Calculated properties

| Compound | Space group | Functional | Result |
|---|---|---|---|
| Cs2Pd3S4 | Fmmm, #69 | r²SCAN+rVV10 | distance between the nearest palladium and sulfur atoms 2.35 Å; distance between the nearest cesium and sulfur atoms 3.61 Å |
| Y4Ir4Ga | C2/m | r2SCAN | distance between the nearest iridium and gallium atoms 2.54 Å; smallest iridium–iridium separation d_min 2.59 Å; distance between the nearest yttrium and iridium atoms 2.87 Å |
| K2Pt(NO2)4Cl2 | P21/c, #14 | r2SCAN | distance between the nearest nitrogen and oxygen atoms 1.22 Å; distance between the nearest platinum and nitrogen atoms 2.08 Å; distance between the nearest platinum and chlorine atoms 2.34 Å; distance between the nearest potassium and oxygen atoms 2.74 Å |
| Cs2Hg2SnI4 | I4/mmm | r²SCAN+rVV10 | distance between the nearest mercury and tin atoms 2.96 Å; distance between the nearest tin and iodine atoms 3.12 Å; distance between the nearest cesium and iodine atoms 3.90 Å |
| Ag4Te2S | C2/m | r2SCAN | distance between the nearest silver and sulfur atoms 2.58 Å; distance between the nearest silver and tellurium atoms 2.85 Å |
| Ba12Au6Bi | Im-3, #204 | r2SCAN | smallest gold–gold separation d_min 2.95 Å; distance between the nearest barium and gold atoms 3.20 Å; distance between the nearest barium and bismuth atoms 4.11 Å |
| K2LiGaAs2 | Cmce, #64 | r2SCAN | distance between the nearest gallium and arsenic atoms 2.54 Å; distance between the nearest lithium and arsenic atoms 2.66 Å; distance between the nearest potassium and arsenic atoms 3.30 Å |
| ordered Hg0.5Cd0.5Se | Pmn21, #31 | r²SCAN+rVV10 | distance between the nearest cadmium and selenium atoms 2.64 Å; distance between the nearest mercury and selenium atoms 2.66 Å |
| Sc2Hf3Zr2 | C2/m, #12 | r2SCAN | smallest scandium–scandium separation d_min 2.81 Å; distance between the nearest scandium and hafnium atoms 2.98 Å; distance between the nearest hafnium and zirconium atoms 3.04 Å |
| Sr2Pt4GaSi3 | P-4m2 | r2SCAN | distance between the nearest platinum and silicon atoms 2.44 Å; distance between the nearest platinum and gallium atoms 2.53 Å; distance between the nearest strontium and platinum atoms 3.28 Å |
| Na3Ba2B6O12F | P63/m | r2SCAN | distance between the nearest boron and oxygen atoms 1.31 Å; distance between the nearest sodium and oxygen atoms 2.28 Å; distance between the nearest sodium and fluorine atoms 2.29 Å; distance between the nearest barium and fluorine atoms 2.71 Å |
| TiP-type HfP | P63/mmc | r2SCAN | distance between the nearest hafnium and phosphorus atoms 2.56 Å |
| Y3NiGe3 | C2/m | r2SCAN | distance between the nearest nickel and germanium atoms 2.40 Å; smallest germanium–germanium separation d_min 2.66 Å; distance between the nearest yttrium and germanium atoms 2.90 Å |
| Sr3Cu4Sn4 | Immm, #71 | r2SCAN | distance between the nearest copper and tin atoms 2.56 Å; distance between the nearest strontium and copper atoms 3.38 Å |
| Ni3Rh13 | Amm2, #38 | r2SCAN | distance between the nearest nickel and rhodium atoms 2.62 Å; smallest nickel–nickel separation d_min 2.63 Å; smallest rhodium–rhodium separation d_min 2.64 Å |
| ordered Hf0.75Zr0.25Co2 | R3m, #160 | r2SCAN | smallest cobalt–cobalt separation d_min 2.44 Å; distance between the nearest hafnium and cobalt atoms 2.85 Å; distance between the nearest zirconium and cobalt atoms 2.86 Å |